SrAg5F8 [I-4m2] | r2SCAN shifted to the HSE06 gap | refractive index at 589 nm (across c) 0.79 | refractive index at 589 nm (along c) 1.56
Cs3Rb2NpF9 [P-3m1] | r2SCAN+U | energy above hull 56 meV/atom | density 4.26 g/cm³
AuAlSe2 [R-3m] | PET-OMAD-S (machine-learned potential) | energy of formation -0.49 eV per atom
magnesium ditelluride [Pnnm] | r2SCAN+rVV10 | electron density of states mass 1.6 m_e | effective density of conduction states at 300 K 5.1e+19 per cm³ | distance to the next conduction band 0.04 eV | hole mass 0.52 m_e | hole density of states mass 1.2 m_e | effective density of valence states at 300 K 3.2e+19 per cm³
Li3Sr2IrO6 [P-1] | r2SCAN | largest spin moment within a sphere 0.86 μB
V2O2F3 [Cc] | r2SCAN+U shifted to the HSE06 gap | refractive index at long wavelengths 2.22 | electronic permittivity 4.93 | refractive index at 589 nm 3.15 | birefringence at long wavelengths 0.688 | birefringence at 589 nm 1.997 | onset of direct absorption at 1 per μm 2.12 eV
Ba4Nb2TeO12 [R3m], substitutional Fe on the Nb site, Wyckoff position 3a (0, 0, 0.29) | r2SCAN with HSE06 band edges | transition level above valence band (0/-1) 1.37 eV | transition level below conduction band (0/-1) 3.06 eV | transition level above valence band (-1/-2) 1.40 eV | transition level below conduction band (-1/-2) 3.03 eV | transition level above valence band (-2/-4) 3.20 eV | transition level below conduction band (-2/-4) 1.23 eV
TlBa2Cu2CmO7 [Pmm2] | r2SCAN+U | sizes of spin moments (with spin-orbit coupling, Cu) 0.57 μB | sizes of spin moments (with spin-orbit coupling, Cm) 6.30 μB
Co3O4 (110) (Fd-3m) covered by Ta (110) (Im-3m) | r2SCAN+rVV10 (remark: this method failed a lab check: work of separation) | work of separation 4.57 J/m²
Co2Sn3Si [Pn-3m] | r2SCAN | volume 17.7 Å³ per atom
Ag2HfSiO5 [Pna2_1] | r2SCAN+rVV10 | energy of formation -2.33 eV per atom
Ba4PtO6 [R-3c], at T = 300 K | r2SCAN | median free path (heat carriers) 21 nm | median speed (heat carriers) 2.0 km/s | median lifetime (heat carriers) 9.5 ps
TaTi2O6 [P312] | SevenNet-l3i5 (machine-learned potential) | shear modulus (Hill average) 87.77 GPa | Young's modulus (Hill average) 226.0 GPa | elastic constant C11 317.8 GPa | elastic constant C12 130.9 GPa | elastic constant C13 121.5 GPa | elastic constant C33 233.0 GPa
AuAsS [Pca2_1] | HSE06 | theoretical band gap 0.85 eV
SrCaPt6In4 [P6/mmm] | HSE06 | energy of formation -0.79 eV per atom
HfPd5 [Cmmm] | SCAN+rVV10 | energy of formation -0.68 eV per atom
silver titanate [C2/c], conduction electrons | HSE06 + SOC | Seebeck coefficient at 900 K (doping 1e+18 per cm³) -671 μV/K | Seebeck coefficient at 900 K (doping 1e+19 per cm³) -473 μV/K | Seebeck coefficient at 900 K (doping 1e+20 per cm³) -278 μV/K | Seebeck coefficient at 900 K (doping 1e+21 per cm³) -98 μV/K
La3WN5 [I4/mcm] | HSE06 + SOC | undoped conductivity over relaxation time (a, 900 K) 0.0014 ×10¹⁸ per Ω m s | undoped conductivity over relaxation time (c, 900 K) 0.00066 ×10¹⁸ per Ω m s
CaWN2 [I-42d] | r2SCAN | density 7.51 g/cm³ | energy above competing phases 453 meV/atom | cohesive energy 5.55 eV/atom | states at Fermi level 0.25 per eV per atom
Hg2GeO4 [Fddd], substitutional vanadium on the Ge site | HSE06 | transition level above valence band (+1/0) 2.24 eV | transition level below conduction band (+1/0) 0.04 eV
SrNiF5 [P2_1/c] | HSE06 | theoretical least direct gap 3.97 eV
Ba5RhAu [C2/c] | r2SCAN | electrons per atom (filled shells, Ba 5p) 6.0 | band centre from the Fermi level (filled shells, Ba 5p) -14.40 eV | electrons per atom (filled shells, Rh 4d) 9.1 | band centre from the Fermi level (filled shells, Rh 4d) -2.02 eV | electrons per atom (filled shells, Au 5d) 9.8 | band centre from the Fermi level (filled shells, Au 5d) -4.59 eV
BaAgAu4In2 [R-3m] | r2SCAN | mean Bader charge (Ba) 1.36 e | mean Bader charge (Ag) 0.18 e | mean Bader charge (Au) -0.71 e | mean Bader charge (In) 0.66 e
NbPdP2 [Pnma] | r2SCAN | interband ε2 (3 eV) 16 | interband ε2 (5 eV) 13
Ca5Ir19P12 [P-62m] | r2SCAN (remark: metallic, and in good metals electrons carry most of the heat) | bulk over shear modulus 2.81 | longitudinal sound speed 5.00 km/s | transverse sound speed 2.45 km/s | mean sound speed 2.76 km/s | Debye temperature 332 K | minimum lattice thermal conductivity 0.90 W/(m K)
Hf3SnO8 [P2], conduction electrons | r2SCAN + SOC | highest power factor over relaxation time (300 K) 4.6 ×10¹⁰ W/(m K² s) | highest power factor over relaxation time (600 K) 14 ×10¹⁰ W/(m K² s) | highest power factor over relaxation time (900 K) 25 ×10¹⁰ W/(m K² s)
BaMn2Bi2 [I4/mmm] | r2SCAN + SOC | orbital moments (spins along c, Mn) 0.069 μB | orbital moments (spins along a, Mn) 0.058 μB
P63cm YInO3(10-10) on P63/mmc YCuO2(11-22) | r2SCAN+rVV10 with HSE06 band edges | valence offset (film less substrate) -1.77 eV | conduction offset (film less substrate) -2.13 eV
Ho on Ga2AsP(001) | r2SCAN with HSE06 band edges (remark: this method failed a lab check: a barrier's change between two contacts on one III–V crystal; this method failed a lab check: a barrier's change between two nitrides or other such compounds on Si or Ge; 4f levels left out) | electron barrier 0.437 eV | hole barrier 1.37 eV
HoMoO4Cl [C2/m] | r2SCAN | field gradient Vzz (Mo) 7.84 ×10²¹ V/m² | field gradient's asymmetry (Mo) 0.11 | quadrupole coupling size (Mo) 4.17 MHz | highest NQR line (Mo) 1.25 MHz | field gradient Vzz (Cl) 4.03 ×10²¹ V/m² | field gradient's asymmetry (Cl) 0.45
Cu2Ga2TeS3 [C2] | r2SCAN + SOC (remark: The undoped crystal's own electrons and holes change the coefficient by 10 μV/K or more up to 10¹⁸ per cm³ at 900 K, and the second set's often at heavier doping and lower temperature too. Those values hang on the gap, and on giving electrons and holes the same relaxation time. r2SCAN usually makes a gap too narrow. HSE06 gives these bands a gap of 1.74 eV) | undoped Seebeck coefficient (600 K) -538 μV/K | undoped Seebeck coefficient (900 K) -373 μV/K
AgSn5 [Cmmm] | r2SCAN | width of hyperbolic range 0.00 eV | mean interband ε2 from 800 to 2500 nm 66